Computed values

CsCl-type rubidium bromide (Pm3̄m) was studied in MACE-MPA-0 (machine-learned potential), where its volume of the unit cell (2 atoms) equals 73.46 Å³.
Within GGA-PBE, β-mercuric chromate is found to have a cell volume (24 atoms) of 380.4 Å³.
Within r²SCAN, La3Ru7 (Pnma) is found to have a cell volume (80 atoms) of 1509 Å³.
Within r²SCAN, Li7Pb2 (P-3m1) is found to have a cell volume V of 166.2 Å³ and a number of atoms in the cell of 9.
Within r²SCAN, Cs2BaZn3F12 (R-3m) is found to have a unit-cell volume (hexagonal axes) of 884.0 Å³, a number of atoms in the cell of 54 and a volume per atom of 16.37 Å³.
SrYO₂ (R3̄m) was studied in r²SCAN, where its conventional cell volume (hexagonal axes, Z = 3) equals 182.5 Å³.
Within r²SCAN, LiYSiO₄ (P2₁/c) is found to have a volume of the unit cell (Z = 4) of 331.8 Å³.
Mo2S2SeTe (P3m1) was studied in rVV10, where its unit-cell volume (12 atoms) equals 252.8 Å³ and its volume per atom equals 21.07 Å³.
Ta₃NbPd₄ (I4/mmm) was studied in r²SCAN, where its conventional cell volume equals 256.9 Å³ and its number of formula units Z equals 2.
InNa₃O₂ (Pmmm) was studied in LDA, where its unit-cell volume equals 97.60 Å³ and its number of atoms in the cell equals 6.
ZrCd (P4/mmm) was studied in GGA-PBEsol, where its volume of the unit cell (Z = 1) equals 41.16 Å³.
Within r2SCAN+U+rVV10, CoIBr (I2₁2₁2₁) is found to have a unit cell volume of 392.8 Å³, a number of formula units Z of 4 and a volume per atom of 32.73 Å³.